Calculated properties

crystal; symmetry; system; theory; remark; result
PaRbS3; Pm-3m, no. 221; missing Pa atom (v_Pa); r2SCAN+rVV10 with HSE06 band edges; -; "unpaired electrons (charge +1) 0.00; unpaired electrons (charge 0) 1; unpaired electrons (charge -1) 0.00; unpaired electrons (charge -5) 0.00"
beta-WLa2O6; -; Nb atom occupying a W lattice site (Nb_W), site 4a: 0.05 0.73 0.82; r2SCAN with HSE06 band edges; -; "unpaired electrons (charge +3) 0.00; unpaired electrons (charge +2) 1; unpaired electrons (charge +1) 0.00; unpaired electrons (charge -1) 0.00"
CuInW2O8; C2/c; W on In's site; r2SCAN with HSE06 band edges; further charges may be stable; "unpaired electrons (charge +3) 0.00; unpaired electrons (charge +2) 1; unpaired electrons (charge +1) 2; unpaired electrons (charge 0) 3"
AgGaSiSe4; I-4; Ga vacancy; r2SCAN+rVV10 with HSE06 band edges; further charges may be stable; "unpaired electrons (charge +2) 1; unpaired electrons (charge +1) 0.00; unpaired electrons (charge -1) 0.00; unpaired electrons (charge -2) 1; unpaired electrons (charge -3) 0.00"
AlMgYSe4; Imma, no. 74; missing Y atom (v_Y); r2SCAN+rVV10 with HSE06 band edges; -; "unpaired electrons (charge -1) 0.00; unpaired electrons (charge -2) 1"
cubic La2O3; Ia-3; S on O's site; r2SCAN with HSE06 band edges; further charges may be stable; "unpaired electrons (charge +4) 0.00; unpaired electrons (charge +2) 0.00; unpaired electrons (charge 0) 0.00; unpaired electrons (charge -1) 1"
Cu2CdSiTe2S2; Fmm2; P on Si's site; r2SCAN with HSE06 band edges; -; "unpaired electrons (charge +1) 0.00; unpaired electrons (charge 0) 1; unpaired electrons (charge -1) 0.00"
CsSbP2O8; P-3, no. 147; N atom occupying an O lattice site (N_O), at (x, y, z) = (0.06, 0.35, 0.37), Wyckoff 6g; r2SCAN with HSE06 band edges; -; "unpaired electrons (charge +1) 0.00; unpaired electrons (charge 0) 1; unpaired electrons (charge -1) 0.00"
Mo3Bi2O12; P2_1/c, no. 14; Nb atom occupying a Mo lattice site (Nb_Mo), at (0.42, 0.65, 0.11) on a 4e lattice site; r2SCAN with HSE06 band edges; further charges may be stable; "unpaired electrons (charge +2) 1; unpaired electrons (charge -1) 0.00"
cubic ScN; -; Fe atom occupying a Sc lattice site (Fe_Sc); r2SCAN with HSE06 band edges; -; "unpaired electrons (charge +2) 3; unpaired electrons (charge +1) 4; unpaired electrons (charge 0) 5"
delafossite CuRhO2; R-3m; Cu on Rh's site; r2SCAN with HSE06 band edges; -; "unpaired electrons (charge 0) 2; unpaired electrons (charge -1) 1; unpaired electrons (charge -2) 0.00"
GaIn2BiS6; P2_1/m, no. 11; Sn atom occupying an In lattice site (Sn_In), at (0.45, 0.25, 0.36) on a 2e lattice site; r2SCAN+rVV10 with HSE06 band edges; -; "unpaired electrons (charge +1) 0.00; unpaired electrons (charge 0) 1; unpaired electrons (charge -1) 0.00"
ThK2SeS2; C2/m, no. 12; Th antisite on the K site (Th_K), Wyckoff position 2d (0, 0.5, 0.5); r2SCAN+rVV10 with HSE06 band edges; -; "unpaired electrons (charge +3) 0.00; unpaired electrons (charge +2) 1; unpaired electrons (charge +1) 2; unpaired electrons (charge 0) 3; unpaired electrons (charge -1) 2"
LiNbO3-type SnMgO3; -; missing O atom (v_O); r2SCAN with HSE06 band edges; further charges may be stable; "unpaired electrons (charge +2) 0.00; unpaired electrons (charge +1) 1; unpaired electrons (charge 0) 0.00"
scheelite-type MoSrO4; -; C atom occupying an O lattice site (C_O); r2SCAN with HSE06 band edges; further charges may be stable; unpaired electrons (charge -2) 0.00
InTaP2O12S; Cc, no. 9; F atom occupying an O lattice site (F_O), site 4a: 0.49 0.4 0.68; r2SCAN with HSE06 band edges; further charges may be stable; "unpaired electrons (charge +1) 0.00; unpaired electrons (charge 0) 1"
2H-BaNiO3; P63/mmc; interstitial Ni; r2SCAN with HSE06 band edges; -; "unpaired electrons (charge +2) 2; unpaired electrons (charge +1) 1; unpaired electrons (charge 0) 0.00; unpaired electrons (charge -1) 1; unpaired electrons (charge -2) 4"
Zr3Sr2O8; C2/m, no. 12; Zr antisite on the Sr site (Zr_Sr); r2SCAN with HSE06 band edges; further charges may be stable; "unpaired electrons (charge +2) 0.00; unpaired electrons (charge +1) 1"
K3Al2As3; P21/m; As on Al's site; r2SCAN+rVV10 with HSE06 band edges; further charges may be stable; "unpaired electrons (charge +1) 1; unpaired electrons (charge 0) 0.00; unpaired electrons (charge -2) 0.00"
wurtzite ZnSe; P6_3mc, no. 186; Co atom occupying a Zn lattice site (Co_Zn); r2SCAN with HSE06 band edges; -; "unpaired electrons (charge 0) 3; unpaired electrons (charge -1) 2"
Ba4Nb2TeO12; R3m; N on O's site, site 9b at 0.17 0.83 0.33; r2SCAN with HSE06 band edges; -; "unpaired electrons (charge +2) 1; unpaired electrons (charge +1) 2; unpaired electrons (charge 0) 1; unpaired electrons (charge -1) 0.00"
M'-TaLuO4; P2/c, no. 13; Ta interstitial (Ta_i); r2SCAN with HSE06 band edges; -; unpaired electrons (charge -1) 0.00
VCa3N3; Cmcm, no. 63; Si atom occupying a N lattice site (Si_N), at (x, y, z) = (0.19, 0.62, 0.25), Wyckoff 8g; r2SCAN with HSE06 band edges; -; "unpaired electrons (charge +1) 2; unpaired electrons (charge 0) 1; unpaired electrons (charge -1) 0.00"
arsenopyrite-type RuSbS; -; missing Ru atom (v_Ru); r2SCAN with HSE06 band edges; further charges may be stable; "unpaired electrons (charge +1) 1; unpaired electrons (charge -1) 1; unpaired electrons (charge -2) 0.00"